Simulation summary

Crystal  Space group  Functional  Result
Ba3NbSn2O9  P-3m1  SevenNet-0 (machine-learned potential)  cell volume 224.7 Å³; number of formula units Z 1
MgCd4ZnO6  Cm, monoclinic  MACE-MPA-0 (machine-learned potential)  cell volume (Z = 2) 297.2 Å³; volume per atom 12.38 Å³